First-principles data

According to r2SCAN, Mg₄PdSr (Pmma) has a net magnetization of 0.00 Bohr magnetons per atom.
At the r²SCAN+U level, layered double perovskite CuLa₂O₆Sn shows a net magnetization of 0.00 Bohr magnetons per atom.
According to r²SCAN+U, BaO₁₈V₁₃ (P-1) has a net magnetization of 0.00 Bohr magnetons per atom.
At the r2SCAN level, Li4O(O2) (C2/m) shows a net magnetization of 0.00 Bohr magnetons per atom.
At the r²SCANh level, SnGeO4 (P-421m) shows a net magnetization of 0.00 Bohr magnetons per atom.
According to r²SCAN+U, Ag₂F₆V (P4₂/mnm) has a net magnetization of 0.00 Bohr magnetons per atom.
At the r²SCAN+rVV10 level, O₇RuTeTi (C222₁) (remark: the magnetic order is undecided) shows a net magnetization of 0.20 Bohr magnetons per atom.
At the r²SCAN+U level, Br₈KNpPb₂ (P2/m) shows a net magnetization of 0.33 Bohr magnetons per atom.
At the r2SCAN level, GdP₇ (P2₁/c) shows a net magnetization of 0.00 Bohr magnetons per atom.
According to r²SCAN+rVV10, I₅La₂ (P2₁/m) has a net magnetization of 0.00 Bohr magnetons per atom.
At the r2SCAN level, Be₃N₄W (P-3m1) shows a net magnetization of 0.00 Bohr magnetons per atom.
At the r2SCAN level, ordered Hf₀.₅Ti₁.₅Nb (C2/m) shows a net magnetization of 0.00 Bohr magnetons per atom.
According to r2SCAN, Ce₄N₃O (Cmmm) has a net magnetization of 0.00 Bohr magnetons per atom.
At the HSE06 level, Ca₃O₇Tc₂ (Cmc2₁) shows a net magnetization of 0.00 Bohr magnetons per atom.
At the HSEsol level, Be₇SiTe₃₂Zn₂₄ (P-43m) shows a net magnetization of 0.00 Bohr magnetons per atom.
According to MS-PBEl, F₆NiSn (R-3) has a net magnetization of 0.25 Bohr magnetons per atom.
At the r²SCAN+rVV10 level, As₂BaO₈Ti (C2/m) shows a net magnetization of 0.00 Bohr magnetons per atom.
At the r2SCAN level, Mn₄MoTi₃ (Fmmm) shows a net magnetization of 0.16 Bohr magnetons per atom.
At the r2SCAN level, Co₃Ga₄Pd (Pmmm) shows a net magnetization of 0.00 Bohr magnetons per atom.
According to r2SCAN, Ba₁₀CuO₂₀Ru₄ (I4/m) has a net magnetization of 0.31 Bohr magnetons per atom.
According to r2SCAN, CsCuHfS₃ (Cmcm) has a net magnetization of 0.00 Bohr magnetons per atom.
At the r2SCAN level, AlAsGe₂O₁₆Ti₄ (Pmma) shows a net magnetization of 0.00 Bohr magnetons per atom.
According to r2SCAN, Fe₅W (F-43m) has a net magnetization of 1.92 Bohr magnetons per atom.
At the r2SCAN level, HfRhTi₂ (Immm) shows a net magnetization of 0.00 Bohr magnetons per atom.
According to r²SCAN+rVV10, MgTe₂Y (Amm2) has a net magnetization of 0.00 Bohr magnetons per atom.
According to r²SCAN+rVV10, Cd₂GaO₁₄Ta₃Tl₂ (C2/m) has a net magnetization of 0.00 Bohr magnetons per atom.
At the r2SCAN level, GeMnSc (P-62m) shows a net magnetization of 1.18 Bohr magnetons per atom.
At the r²SCAN+U level, Rb3CeF6 (P21/c) shows a net magnetization of 0.10 Bohr magnetons per atom.
At the r2SCAN level, AlInSe₃ (P6₁) shows a net magnetization of 0.00 Bohr magnetons per atom.
At the r²SCAN+U+rVV10 level, Cl₆Cs₂MnSn (Fm-3m) shows a net magnetization of 0.00 Bohr magnetons per atom.
According to r²SCAN+rVV10, C28H12F2I2N4S12 (P-1) has a net magnetization of 0.01 Bohr magnetons per atom.
At the r²SCAN+rVV10 level, Ca₂Cl₈PuTl (P2/m) shows a net magnetization of 0.42 Bohr magnetons per atom.